DFT results

* PrCoSn3 (I4mm), (100) facet: learned potential, on a structure that it relaxed and DFT didn't adsorption energy of C by a learned potential, on a structure that it relaxed and DFT didn't 2.39 eV, adsorption energy of CH3 by a learned potential, on a structure that it relaxed and DFT didn't 0.64 eV, adsorption energy of C less that of CH3 by a learned potential, on a structure that it relaxed and DFT didn't 1.74 eV